Computed values

| Formula | Space group | Method | Remark | ΔE_mix vs. P-43m Ag3SO4F and P-43m Li3SO4F [meV atom⁻¹] |
|---|---|---|---|---|
| Ag1 F1 Li2 O4 S1 | P-42m | SevenNet-l3i5 (machine-learned potential) | doubtful: the cell and its end members may not have kept one structure | 46.92 |